Computed values

Task: estimate the PBEsol+DMFT result for AuNiS2 (R-3m).
Answer: Sommerfeld parameter γ 8.708 mJ/(mol K²)

Task: estimate the PBEsol+DMFT result for hexagonal TiBC (P63/mmc) (on the lattice of ScBC).
Answer: Sommerfeld parameter γ 5.463 mJ/(mol K²)